ordered Zn0.5Cd0.5SbP (space group #1) | HSEsol (remark: doubtful: it includes the strain energy of another functional's geometry) | energy of mixing from CdSbP and ZnSbP in the C2 structure: 8.200 meV/atom